Calculated properties

| Formula | Symmetry | Theory | Result |
|---|---|---|---|
| MoNiPd<sub>4</sub> | P2/m, #10 | DFT-r2SCAN | main component V<sub>zz</sub> of the EFG tensor at Mo 3.99 ×10²¹ V/m²; asymmetry parameter of the electric field gradient at Mo 0.78; abs(C<sub>Q</sub>) for Mo 2.12 MHz; highest-frequency Mo NQR line 0.582 MHz; main component V<sub>zz</sub> of the EFG tensor at Ni 4.13 ×10²¹ V/m²; asymmetry parameter of the electric field gradient at Ni 0.17 |
| RhIrPt | I4mm, #107 | DFT-r2SCAN | main component V<sub>zz</sub> of the EFG tensor at Rh -1.57 ×10²¹ V/m²; asymmetry parameter of the electric field gradient at Rh 0.00 |
| AgZn<sub>2</sub>WO<sub>6</sub> | C2/m, #12 | DFT-r2SCAN | main component V<sub>zz</sub> of the EFG tensor at Ag -4.43 ×10²¹ V/m²; asymmetry parameter of the electric field gradient at Ag 0.55; main component V<sub>zz</sub> of the EFG tensor at Zn -5.93 ×10²¹ V/m²; asymmetry parameter of the electric field gradient at Zn 0.79; abs(C<sub>Q</sub>) for Zn 17.5 MHz; highest-frequency Zn NQR line 4.79 MHz |
| LaAu<sub>3</sub>Al | P6<sub>3</sub>/mmc, #194 | DFT-r2SCAN | main component V<sub>zz</sub> of the EFG tensor at La -4.54 ×10²¹ V/m²; asymmetry parameter of the electric field gradient at La 0.00; abs(C<sub>Q</sub>) for La 22.6 MHz; highest-frequency La NQR line 4.85 MHz; main component V<sub>zz</sub> of the EFG tensor at Al 0.35 ×10²¹ V/m²; asymmetry parameter of the electric field gradient at Al 0.00 |
| BaLa<sub>2</sub>Cr<sub>2</sub>TiO<sub>9</sub> | Cmmm, #65 | r²SCAN+U | main component V<sub>zz</sub> of the EFG tensor at Ti -1.43 ×10²¹ V/m²; asymmetry parameter of the electric field gradient at Ti 0.24; abs(C<sub>Q</sub>) for Ti 8.54 MHz; highest-frequency Ti NQR line 1.82 MHz |
| Bi<sub>2</sub>O<sub>2</sub>(AsO<sub>4</sub>) | P2<sub>1</sub>/c, #14 | DFT-r2SCAN | main component V<sub>zz</sub> of the EFG tensor at As 3.90 ×10²¹ V/m²; asymmetry parameter of the electric field gradient at As 0.86; abs(C<sub>Q</sub>) for As 29.3 MHz; highest-frequency As NQR line 16.4 MHz |
| Ca<sub>6</sub>V<sub>2</sub>N<sub>6</sub>H | R-3, #148 | DFT-r2SCAN | main component V<sub>zz</sub> of the EFG tensor at Ca 4.25 ×10²¹ V/m²; asymmetry parameter of the electric field gradient at Ca 0.58; abs(C<sub>Q</sub>) for Ca 4.20 MHz; highest-frequency Ca NQR line 0.868 MHz; main component V<sub>zz</sub> of the EFG tensor at V 6.31 ×10²¹ V/m²; asymmetry parameter of the electric field gradient at V 0.48 |
| Ba<sub>3</sub>Fe<sub>3</sub>TaSi<sub>2</sub>O<sub>14</sub> | P321, #150 | r²SCAN+U | main component V<sub>zz</sub> of the EFG tensor at Ba 6.40 ×10²¹ V/m²; asymmetry parameter of the electric field gradient at Ba 0.91; abs(C<sub>Q</sub>) for Ba 36.5 MHz; highest-frequency Ba NQR line 20.6 MHz; main component V<sub>zz</sub> of the EFG tensor at Fe -6.81 ×10²¹ V/m²; asymmetry parameter of the electric field gradient at Fe 0.06 |
| Na<sub>3</sub>Y<sub>3</sub>ZrS<sub>8</sub> | R-3m, #166 | DFT-r2SCAN | main component V<sub>zz</sub> of the EFG tensor at Zr 0.82 ×10²¹ V/m²; asymmetry parameter of the electric field gradient at Zr 0.00; abs(C<sub>Q</sub>) for Zr 3.47 MHz; highest-frequency Zr NQR line 1.04 MHz |
| Li<sub>2</sub>EuGeSeS<sub>3</sub> | Cm, #8 | DFT-r2SCAN | main component V<sub>zz</sub> of the EFG tensor at Se 31.8 ×10²¹ V/m²; asymmetry parameter of the electric field gradient at Se 0.16 |
| Pd<sub>8</sub>In<sub>2</sub>S | P4/mmm, #123 | DFT-r2SCAN | main component V<sub>zz</sub> of the EFG tensor at In -0.73 ×10²¹ V/m²; asymmetry parameter of the electric field gradient at In 0.00; abs(C<sub>Q</sub>) for In 13.6 MHz; highest-frequency In NQR line 2.26 MHz; main component V<sub>zz</sub> of the EFG tensor at S 0.10 ×10²¹ V/m²; asymmetry parameter of the electric field gradient at S 0.00 |
| Rb<sub>4</sub>P<sub>2</sub>Se<sub>6</sub>·4H<sub>2</sub>O | Pnnm, #58 | DFT-r2SCAN | main component V<sub>zz</sub> of the EFG tensor at P 0.84 ×10²¹ V/m²; asymmetry parameter of the electric field gradient at P 0.13; main component V<sub>zz</sub> of the EFG tensor at O -13.7 ×10²¹ V/m²; asymmetry parameter of the electric field gradient at O 0.87; abs(C<sub>Q</sub>) for O 8.50 MHz; highest-frequency O NQR line 2.30 MHz |
| CaPd<sub>4</sub>ZnSn<sub>2</sub> | R-3m, #166 | DFT-r2SCAN | main component V<sub>zz</sub> of the EFG tensor at Ca -1.01 ×10²¹ V/m²; asymmetry parameter of the electric field gradient at Ca 0.00; abs(C<sub>Q</sub>) for Ca 0.994 MHz; highest-frequency Ca NQR line 0.213 MHz; main component V<sub>zz</sub> of the EFG tensor at Zn -2.56 ×10²¹ V/m²; asymmetry parameter of the electric field gradient at Zn 0.00 |
| Ba<sub>6</sub>Te<sub>3</sub>SCl<sub>2</sub> | C2/m, #12 | r²SCAN+rVV10 | main component V<sub>zz</sub> of the EFG tensor at S -1.21 ×10²¹ V/m²; asymmetry parameter of the electric field gradient at S 0.12; abs(C<sub>Q</sub>) for S 2.03 MHz; highest-frequency S NQR line 1.02 MHz; main component V<sub>zz</sub> of the EFG tensor at Cl -1.53 ×10²¹ V/m²; asymmetry parameter of the electric field gradient at Cl 0.03 |
| strontium subnitride (Sr<sub>2</sub>N) | P-3m1, #164 | r²SCAN+rVV10 | main component V<sub>zz</sub> of the EFG tensor at Sr -0.32 ×10²¹ V/m²; asymmetry parameter of the electric field gradient at Sr 0.00; abs(C<sub>Q</sub>) for Sr 2.33 MHz; highest-frequency Sr NQR line 0.389 MHz; main component V<sub>zz</sub> of the EFG tensor at N 0.78 ×10²¹ V/m²; asymmetry parameter of the electric field gradient at N 0.00 |
| La<sub>2</sub>IrAgC | P4/mmm, #123 | DFT-r2SCAN | main component V<sub>zz</sub> of the EFG tensor at La -26.9 ×10²¹ V/m²; asymmetry parameter of the electric field gradient at La 0.34; abs(C<sub>Q</sub>) for La 134 MHz; highest-frequency La NQR line 28.4 MHz; main component V<sub>zz</sub> of the EFG tensor at Ag -4.14 ×10²¹ V/m²; asymmetry parameter of the electric field gradient at Ag 0.00 |